DFT results

We ran r²SCAN+rVV10 on HgAc₂O₂S₂ [#164] and found that its conventional cell volume (7 atoms) is 178.9 Å³ and its volume per atom is 25.56 Å³.
We ran WC on CuCNS [#186] and found that its cell volume (8 atoms) is 132.9 Å³ and its volume per atom is 16.61 Å³.
When Zn₃Hg₂S₂Se₃ [#160] is calculated with WC, the unit cell volume (hexagonal axes) is 719.7 Å³ and the number of formula units Z is 3.
When VHf₄N₄ [#87] is calculated with DFT (r2SCAN), the unit cell volume is 218.4 Å³ and the number of formula units Z is 2.
We ran DFT (r2SCAN) on Ga₂In₃P₄Sb [#160] and found that its unit cell volume (hexagonal axes) is 756.5 Å³ and its number of formula units Z is 3.
When LiPt [#221] is calculated with DFT (PBEsol), the cell volume is 25.05 Å³, the number of atoms in the cell is 2 and the volume per atom is 12.53 Å³.
We ran DFT (PBEsol) on PdCo₅Ge₂Si [#38] and found that its cell volume V (18 atoms) is 216.0 Å³.
When Os₂CaSi₂ [#139] is calculated with DFT (r2SCAN), the unit cell volume is 169.6 Å³ and the number of atoms in the cell is 10.